double perovskite Y2CoMnO6, (010) facet, t_film = 11.1 Å; GGA-PBEsol; surface energy: 1.27 J/m2
hexagonal In1 Zn1 Zr1 (space group No. 194); HISS; calculated band gap: 0.00 eV
orthorhombic Ir1 La3 Se2 (space group No. 70); r2SCAN+rVV10; resistivity times mean free path along worst axis: 129 ×10⁻¹⁶ Ω m²
Ca3AsCl3 (space group Pm-3m), As on Cl's site, in the growth that favours it most; r2SCAN+rVV10 with HSE06 band edges; formation energy with Fermi level in mid gap: 1.51 eV